Computed values

* Mo2N (I41/amd), neutral N vacancy, N-rich: r²SCAN unrelaxed formation energy 1.09 eV, change of net moment 0.0 μB
* LaP5O14 (P21/c), neutral P vacancy, site 4e at 0.49 0.0 0.82, P-rich: r²SCAN unrelaxed formation energy 15.73 eV
* hexagonal Ta$_{7}$LaO$_{19}$ (P$\bar{6}$c2), neutral vacancy on the Ta sublattice, site 12l at 0.03 0.34 0.16, Ta-rich: r²SCAN unrelaxed formation energy 20.58 eV, change of net moment 1 μB
* Cu3Mo2O9 (Pnma), neutral Cu vacancy, site 4a at 0 0 0, Cu-rich: r²SCAN unrelaxed formation energy 3.99 eV, change of net moment 1 μB
* orthorhombic Mg$_{3}$CuO$_{4}$ (Cmmm), neutral vacancy on the O sublattice, site 4h at 0.27 0 0.5, O-rich: r²SCAN unrelaxed formation energy 5.18 eV, change of net moment 2 μB
* monoclinic Zn$_{4}$Cu$_{2}$Sr$_{9}$O$_{14}$ (C2/m), neutral vacancy on the Cu sublattice, Cu-rich: r²SCAN unrelaxed formation energy 2.47 eV
* K3Lu(PO4)2 (P-3), neutral P vacancy defect (VP), P-rich: r²SCAN unrelaxed formation energy 17.10 eV, change of net moment 1 μB
* orthorhombic ReHo$_{2}$C$_{2}$ (Pnma), neutral vacancy on the Re sublattice, Re-rich: r²SCAN unrelaxed formation energy 5.97 eV